Formula, System, Functional, Remark, Result
"a-O-La-Al (20 at.% La and 20 at.% Al, balance O)", "bismuth incorporated on the lanthanum site (BiLa), mean value for the sites sampled", DFT-HSE06, this method missed its lab check; a learned potential made the glass; often inside a band, vertical transition level (+1 → +2) relative to the valence band maximum -0.26 eV; energy separation from the vertical +1 → +2 level up to the conduction band edge 5.55 eV; vertical transition level (0 → +1) relative to the valence band maximum -0.20 eV; energy separation from the vertical 0 → +1 level up to the conduction band edge 5.49 eV
"a-Al-N (50 at.% N, balance Al)", "zirconium incorporated on the aluminum site (ZrAl), mean value for the sites sampled", DFT-HSE06, this method missed its lab check in oxides; a learned potential made the glass; only 3 of 6 sites gave a value, vertical transition level (-1 → 0) relative to the valence band maximum 1.74 eV; energy separation from the vertical -1 → 0 level up to the conduction band edge 1.76 eV
"a-O-Al-Hf (25 at.% Al and 12.5 at.% Hf, balance O)", "nickel incorporated on the aluminum site (NiAl), mean value for the sites sampled", DFT-HSE06, this method missed its lab check; a learned potential made the glass, vertical transition level (+1 → 0) relative to the valence band maximum 2.14 eV; energy separation from the vertical +1 → 0 level up to the conduction band edge 3.54 eV; vertical transition level (0 → -1) relative to the valence band maximum 3.36 eV; energy separation from the vertical 0 → -1 level up to the conduction band edge 2.37 eV; vertical transition level (-1 → 0) relative to the valence band maximum 0.57 eV; energy separation from the vertical -1 → 0 level up to the conduction band edge 5.16 eV
"a-O-Si (33.3 at.% Si, balance O)", "cerium incorporated on the silicon site (CeSi), mean value for the sites sampled", DFT-HSE06, this method missed its lab check; a learned potential made the glass; HSE06 spreads holes too much in silica; often inside a band, vertical transition level (0 → +1) relative to the valence band maximum -0.39 eV; energy separation from the vertical 0 → +1 level up to the conduction band edge 7.88 eV
"a-O-La-Hf (18.2 at.% La and 18.2 at.% Hf, balance O)", "holes trapped by the film itself, mean value for the sites sampled", DFT-HSE06, this method missed its lab check; a learned potential made the glass, vertical transition level (+1 → 0) relative to the valence band maximum 2.45 eV; energy separation from the vertical +1 → 0 level up to the conduction band edge 2.88 eV
"a-O-Zr-Al (18.2 at.% Zr and 18.2 at.% Al, balance O)", "boron in an interstitial position (B_i), mean value for the sites sampled", DFT-HSE06, this method missed its lab check; a learned potential made the glass, vertical transition level (+1 → +2) relative to the valence band maximum 1.40 eV; energy separation from the vertical +1 → +2 level up to the conduction band edge 3.92 eV
"a-O-Ge (33.3 at.% Ge, balance O)", "phosphorus incorporated on the germanium site (PGe), mean value for the sites sampled", DFT-HSE06, this method missed its lab check; a learned potential made the glass; only 2 of 6 sites gave a value, vertical transition level (0 → +1) relative to the valence band maximum 1.52 eV; energy separation from the vertical 0 → +1 level up to the conduction band edge 3.63 eV; vertical transition level (0 → -1) relative to the valence band maximum 5.46 eV; energy separation from the vertical 0 → -1 level up to the conduction band edge -0.31 eV
"a-O-Al (40 at.% Al, balance O)", "strontium incorporated on the aluminum site (SrAl), mean value for the sites sampled", DFT-HSE06, this method missed its lab check; a learned potential made the glass; only 1 of 6 sites gave a value, vertical transition level (-1 → 0) relative to the valence band maximum -0.11 eV; energy separation from the vertical -1 → 0 level up to the conduction band edge 5.39 eV
"a-O-In-Ga-Zn (14.3 at.% In, 14.3 at.% Ga and 14.3 at.% Zn, balance O)", "gold incorporated on the indium site (AuIn), mean value for the sites sampled", DFT-HSE06, this method missed its lab check; a learned potential made the glass, vertical transition level (+1 → 0) relative to the valence band maximum 1.79 eV; energy separation from the vertical +1 → 0 level up to the conduction band edge 0.94 eV; vertical transition level (-1 → 0) relative to the valence band maximum 0.89 eV; energy separation from the vertical -1 → 0 level up to the conduction band edge 1.80 eV; vertical transition level (-2 → -1) relative to the valence band maximum 0.67 eV; energy separation from the vertical -2 → -1 level up to the conduction band edge 2.04 eV
"a-O-In (40 at.% In, balance O)", "manganese incorporated on the indium site (MnIn), mean value for the sites sampled", DFT-HSE06, this method missed its lab check; a learned potential made the glass; only 2 of 6 sites gave a value, vertical transition level (+1 → +2) relative to the valence band maximum -0.38 eV; energy separation from the vertical +1 → +2 level up to the conduction band edge 2.43 eV
"a-Si-N-O (40 at.% N and 20 at.% O, balance Si)", "tellurium incorporated on the silicon site (TeSi), mean value for the sites sampled", DFT-HSE06, this method missed its lab check in oxides; a learned potential made the glass; only 3 of 6 sites gave a value, vertical transition level (+1 → 0) relative to the valence band maximum 1.65 eV; energy separation from the vertical +1 → 0 level up to the conduction band edge 3.22 eV
"a-O-Y (40 at.% Y, balance O)", "sulfur incorporated on the oxygen site (SO), mean value for the sites sampled", DFT-HSE06, this method missed its lab check; a learned potential made the glass; only 2 of 5 sites gave a value, vertical transition level (+1 → +2) relative to the valence band maximum 0.01 eV; energy separation from the vertical +1 → +2 level up to the conduction band edge 5.21 eV
amorphous ZrSiO4, "holes trapped by the film itself, mean over sites", DFT-HSE06, this method missed its lab check; a learned potential made the glass, vertical transition level (+1 → 0) relative to the valence band maximum 2.72 eV; energy separation from the vertical +1 → 0 level up to the conduction band edge 2.84 eV
"a-O-La (40 at.% La, balance O)", "iridium incorporated on the lanthanum site (IrLa), mean value for the sites sampled", DFT-HSE06, this method missed its lab check; a learned potential made the glass, vertical transition level (0 → +1) relative to the valence band maximum 0.93 eV; energy separation from the vertical 0 → +1 level up to the conduction band edge 3.88 eV; vertical transition level (-1 → 0) relative to the valence band maximum 1.40 eV; energy separation from the vertical -1 → 0 level up to the conduction band edge 3.42 eV; vertical transition level (-1 → -2) relative to the valence band maximum 3.99 eV; energy separation from the vertical -1 → -2 level up to the conduction band edge 0.82 eV
"a-O-Hf (33.3 at.% Hf, balance O)", "gold in an interstitial position (Au_i), mean value for the sites sampled", DFT-HSE06, this method missed its lab check; a learned potential made the glass, vertical transition level (+3 → +2) relative to the valence band maximum 3.27 eV; energy separation from the vertical +3 → +2 level up to the conduction band edge 2.38 eV; vertical transition level (+2 → +3) relative to the valence band maximum 0.27 eV; energy separation from the vertical +2 → +3 level up to the conduction band edge 5.38 eV; vertical transition level (+2 → +1) relative to the valence band maximum 3.09 eV; energy separation from the vertical +2 → +1 level up to the conduction band edge 2.57 eV
"a-O-Hf-Si (16.7 at.% Hf and 16.7 at.% Si, balance O)", "zirconium incorporated on the silicon site (ZrSi), mean value for the sites sampled", DFT-HSE06, this method missed its lab check; a learned potential made the glass; only 2 of 6 sites gave a value, vertical transition level (-1 → 0) relative to the valence band maximum 3.92 eV; energy separation from the vertical -1 → 0 level up to the conduction band edge 2.01 eV
a-SiN (atomic ratio Si:N = 42.9:57.1), "titanium incorporated on the silicon site (TiSi), mean value for the sites sampled", DFT-HSE06, this method missed its lab check in oxides; a learned potential made the glass, vertical transition level (0 → -1) relative to the valence band maximum 3.64 eV; energy separation from the vertical 0 → -1 level up to the conduction band edge 0.57 eV; vertical transition level (-1 → 0) relative to the valence band maximum 2.11 eV; energy separation from the vertical -1 → 0 level up to the conduction band edge 2.10 eV
"a-O-Sr-Ti (20 at.% Sr and 20 at.% Ti, balance O)", "niobium incorporated on the titanium site (NbTi), mean value for the sites sampled", DFT-HSE06, this method missed its lab check; a learned potential made the glass; only 2 of 6 sites gave a value, vertical transition level (-1 → 0) relative to the valence band maximum 3.28 eV; energy separation from the vertical -1 → 0 level up to the conduction band edge 1.62 eV
"a-Al-O-N (42.9 at.% O and 14.3 at.% N, balance Al)", "chlorine incorporated on the oxygen site (ClO), mean value for the sites sampled", DFT-HSE06, this method missed its lab check in oxides; a learned potential made the glass; only 1 of 6 sites gave a value, vertical transition level (0 → +1) relative to the valence band maximum 1.88 eV; energy separation from the vertical 0 → +1 level up to the conduction band edge 2.79 eV
"a-O-W (25 at.% W, balance O)", "antimony incorporated on the tungsten site (SbW), mean value for the sites sampled", DFT-HSE06, this method missed its lab check; a learned potential made the glass; only 1 of 6 sites gave a value, vertical transition level (-1 → 0) relative to the valence band maximum 0.26 eV; energy separation from the vertical -1 → 0 level up to the conduction band edge 3.59 eV